Simulation summary

We ran r2SCAN + spin-orbit coupling on Na₂Cd(SO₄)₂·2H₂O in P2₁/c and found that its valence spin splitting is 0.00 meV, its valence spin splitting coefficient α is 0.00 eV Å, its conduction spin splitting is 0.00 meV and its conduction spin splitting coefficient α is 0.00 eV Å.
We ran r2SCAN + spin-orbit coupling on C₁₁H₅AuCl₂F₅N in P1̄ and found that its valence spin splitting is 0.00 meV, its valence spin splitting coefficient α is 0.00 eV Å, its conduction spin splitting is 0.00 meV and its conduction spin splitting coefficient α is 0.00 eV Å.
When KYMgCl6 in P-31c is calculated with r2SCAN + spin-orbit coupling, the valence spin splitting is 0.00 meV, the valence spin splitting coefficient α is 0.00 eV Å, the conduction spin splitting is 0.00 meV and the conduction spin splitting coefficient α is 0.00 eV Å.
We ran r2SCAN + spin-orbit coupling on UH₄C₈O₆ in P1̄ and found that its valence spin splitting is 0.00 meV, its valence spin splitting coefficient α is 0.00 eV Å, its conduction spin splitting is 0.00 meV and its conduction spin splitting coefficient α is 0.00 eV Å.
When SiO2 in C2/c is calculated with r2SCAN + spin-orbit coupling, the valence spin splitting is 0.00 meV, the valence spin splitting coefficient α is 0.00 eV Å, the conduction spin splitting is 0.00 meV and the conduction spin splitting coefficient α is 0.00 eV Å.
We ran r2SCAN + spin-orbit coupling on Ce(IO3)2F2 in Pna21 and found that its valence spin splitting is 7 meV and its conduction spin splitting is 4 meV.
We ran r2SCAN + spin-orbit coupling on LiInP₂Se₆ in C2 and found that its valence spin splitting is 10 meV, its conduction spin splitting is 0.00 meV and its conduction spin splitting coefficient α is 0.15 eV Å.
We ran r2SCAN + spin-orbit coupling on Zn2As2O7 in C2/c and found that its valence spin splitting is 0.00 meV, its valence spin splitting coefficient α is 0.00 eV Å, its conduction spin splitting is 0.00 meV and its conduction spin splitting coefficient α is 0.00 eV Å.
When AuPS₂ in Pm is calculated with r2SCAN + spin-orbit coupling, the valence spin splitting is 10 meV and the conduction spin splitting is 59 meV.
When C14H10ClP in P21 is calculated with r2SCAN + spin-orbit coupling, the valence spin splitting is 0.00 meV and the conduction spin splitting is 0.00 meV.
When Zr₂OS₃ in C2/m is calculated with r2SCAN + spin-orbit coupling, the valence spin splitting is 0.00 meV, the valence spin splitting coefficient α is 0.00 eV Å, the conduction spin splitting is 0.00 meV and the conduction spin splitting coefficient α is 0.00 eV Å.
When Y2Se3 in C2/c is calculated with r2SCAN + spin-orbit coupling, the valence spin splitting is 0.00 meV, the valence spin splitting coefficient α is 0.00 eV Å, the conduction spin splitting is 0.00 meV and the conduction spin splitting coefficient α is 0.00 eV Å.
When C₆H₈Cl₂N₂Pd in P2/c is calculated with r2SCAN + spin-orbit coupling, the valence spin splitting is 0.00 meV, the valence spin splitting coefficient α is 0.00 eV Å, the conduction spin splitting is 0.00 meV and the conduction spin splitting coefficient α is 0.00 eV Å.
When C₂Cl₆ (hexachloroethane) in Pnma is calculated with r2SCAN + spin-orbit coupling, the valence spin splitting is 0.00 meV, the valence spin splitting coefficient α is 0.00 eV Å, the conduction spin splitting is 0.00 meV and the conduction spin splitting coefficient α is 0.00 eV Å.
We ran r2SCAN + spin-orbit coupling on KAc(SO₄)₂ in P1̄ and found that its valence spin splitting is 0.00 meV, its valence spin splitting coefficient α is 0.00 eV Å, its conduction spin splitting is 0.00 meV and its conduction spin splitting coefficient α is 0.00 eV Å.
We ran r2SCAN + spin-orbit coupling on Mg₃H₅F in P2/m and found that its valence spin splitting is 0.00 meV, its valence spin splitting coefficient α is 0.00 eV Å, its conduction spin splitting is 0.00 meV and its conduction spin splitting coefficient α is 0.00 eV Å.